First-principles data

With r²SCAN+rVV10, we obtain for RaSrAs6 (space group Cm, No. 8) an interband ε2 (3 eV) of 12 and an interband ε2 (5 eV) of 10.
With r²SCAN, we obtain for Sr2Pt4InGa3 (space group P-4m2) an interband ε2 (0.5 eV) of 79, an interband ε2 (0.75 eV) of 63, an interband ε2 (1 eV) of 36, an interband ε2 (1.25 eV) of 25, an interband ε2 (1.5 eV) of 19 and an interband ε2 (2 eV) of 13.